According to DFT-r2SCAN, a (101) slab of IrAu4Zn5 (P4/mmm) (outermost layer AuZn, subsurface AuZn and IrZn) has a surface energy of 1.32 J/m².
At the DFT-r2SCAN level, Mg7Zr (Fm-3m) shows a bulk modulus of 46 GPa.
According to r2SCAN+rVV10, Sr2MgTe3 (Pnma) has an electrons per atom (filled shells, Te 5s) of 1.9, a band centre from the valence band top (filled shells, Te 5s) of -10.09 eV, an electrons per atom (filled shells, Te 5p) of 5.4 and a band centre from the valence band top (filled shells, Te 5p) of -1.62 eV.
At the DFT-HSE06 level, a Mg atom occupying a Hf site (Mg_Hf) in melt-quenched amorphous hafnium-oxygen (33.3 at.% Hf and 66.7 at.% O) (remark: this method missed its lab check; a learned potential made the glass) shows a standard deviation over sites of the vertical level above valence band (charge -1 to -2) of 0.27 eV.